DFT (r2SCAN) predicts that trigonal GaInAsSb in P3m1 has a unit cell volume (4 atoms) of 115.6 Å³. DFT (r2SCAN) predicts that ScAsTe in Pnma has a unit cell volume (12 atoms) of 270.0 Å³. DFT (r2SCAN) gives orthorhombic MgCaSr2Cl8 in Cmmm a cell volume V of 697.8 Å³ and a number of formula units Z of 2. DFT (r2SCAN) predicts that Mn3PtC in Pm-3m has a unit cell volume (Z = 1) of 63.70 Å³ and a volume per atom of 12.74 Å³. DFT (r2SCAN) predicts that tetragonal AuAg2Y2Sr in I4mm has a volume of the unit cell (24 atoms) of 602.2 Å³. r²SCAN+rVV10 gives monoclinic Ti2KSe4 in P2/m a unit cell volume of 181.4 Å³ and a number of atoms in the cell of 7. DFT (r2SCAN) predicts that Pd4Ag3Hg in Cmcm has a unit cell volume of 523.5 Å³ and a number of atoms in the cell of 32. PET-MAD-S 1.6 (machine-learned potential) predicts that Na in Im-3m has a unit-cell volume (2 atoms) of 75.27 Å³. r²SCAN+rVV10 gives orthorhombic InHgBiS4 in Imma a unit-cell volume of 698.3 Å³, a number of atoms in the cell of 28 and a volume per atom of 24.94 Å³. DFT (r2SCAN) gives cubic OsSeS in P213 a unit cell volume of 196.1 Å³, a number of atoms in the cell of 12 and a volume per atom of 16.34 Å³. CHGNet 0.3.0 (machine-learned potential) predicts that rhombohedral gallium nitride (GaN) in R-3m has a cell volume V (hexagonal axes) of 154.9 Å³ and a number of formula units Z of 6. DFT (r2SCAN) predicts that monoclinic Be2Cu2GeO5 in Cc has a volume of the unit cell (160 atoms) of 1626 Å³.